- La2YB10O19 [C2], (0 0 1) surface plane, terminated by O over LaBO2: DFT-r2SCAN electron work function 2.66 eV
- In3SeF7, neutral F vacancy (V_F) (site 1 of 3) in a sheet, calculated in a cell of 33 atoms: r²SCAN+D3(BJ)-ATM (remark: doubtful) electron work function 4.32 eV
- magnesium cobalt boride MgCo2B2 [I4/mmm], (1 0 0) surface plane, 5.1 Å thick layer: DFT (LDA) electron work function 4.81 eV
- ScRh3Si7 [R-3c], (10-11) surface, ending in Si over RhSi and Si: DFT-r2SCAN electron work function 4.47 eV
- intermetallic AcIn3 [P63/mmc], (10-10) surface plane: r²SCAN+rVV10 electron work function 2.99 eV
- molybdenum nickel silicide MoNiSi [Pnma], (1 0 0) surface plane, 8.9 Å thick layer: r²SCAN+rVV10 electron work function 4.90 eV
- intermetallic Co4Ni [P21/m], (2 0 -1) surface plane: DFT-r2SCAN electron work function 4.76 eV
- hafnium zirconium carbide HfZrC [C2/m], (3 1 -1) surface plane: DFT-PBEsol electron work function 3.72 eV
- tantalum niobium silicide TaNbSi, thin film exposing the (110) face, ~9 Å slab cut parallel to {112} of the tetragonal parent structure, with W occupying the outermost Ta sites: AM05 electron work function 3.84 eV
- intermetallic ScAu, thin film exposing the (110) face, approx. thickness 14 Å, Mn instead of the outermost Sc: DFT-PBEsol electron work function 4.20 eV
- strontium palladium silicide SrPdSi3 [I4mm], (0 0 1) surface plane, terminated by Sr over Si: DFT-r2SCAN electron work function 2.18 eV
- A15 Mo3Ir, (3 2 1) surface plane: DFT (LDA) electron work function 4.61 eV
- titanium oxide Ti4O [Pmmm], (1 0 0) surface plane, terminated by Ti6O over Ti6O2: DFT-r2SCAN electron work function 4.22 eV
- terbium iridium bromide Tb6IrBr10 [P-1], (0 0 1) surface plane, terminated by Br over Br and Br: r²SCAN+rVV10 electron work function 3.83 eV
- strontium copper germanide SrCu3Ge2 [C2/m], (1 1 0) surface plane, 3.9 Å thick layer: DFT-HSE06 electron work function 3.35 eV
- intermetallic MnIr6Al5 [Cmmm], (1 0 0) surface plane, terminated by MnIr6Al5 over MnIr6Al5: DFT-r2SCAN electron work function 5.05 eV
- cobalt platinum nickel silicide CoPt2Ni2Si4, thin film exposing the (11-20) face, approx. thickness 8 Å, Ru instead of the outermost Co: DFT-r2SCAN electron work function 4.92 eV
- VW [Imma], (001) surface: DFT-r2SCAN electron work function 4.90 eV
- intermetallic LaNiGa2 [Cmmm], (0 0 1) surface plane, terminated by La2Ga over Ni2Ga3: DFT-r2SCAN electron work function 2.58 eV
- Nb2PS10 [P21212], (010) surface, ending in S over 4 S: r²SCAN+rVV10 electron work function 5.82 eV
- intermetallic Ag5Ga [C2/m], (1 0 0) surface plane: DFT-r2SCAN electron work function 4.58 eV
- MnFe2B [I-4], (100) surface, 8.3 Å film: DFT-HSE06 electron work function 4.09 eV
- intermetallic YCoSn [Pnma], (1 0 0) surface plane, 10.8 Å thick layer: DFT (LDA) electron work function 4.51 eV
- calcium gallium nitride CaGaN [P4/nmm], (1 1 0) surface plane: r²SCAN+rVV10 electron work function 3.40 eV